Computed values

Formula  Space group  Method  Remark  Total spin moment [μB/formula unit]
Fe3Sc3Ga2Se12  P63  r2SCAN  the magnetic order is undecided  4.69